First-principles data

Formula; Symmetry; System; Functional; Calculated bandgap [eV]
C13H5F5O2; P2_1, No. 4; -; r2SCAN+rVV10; 2.22
Al0.875Ti0.125N; P6_3mc, No. 186; random solid solution; HSE06; 1.66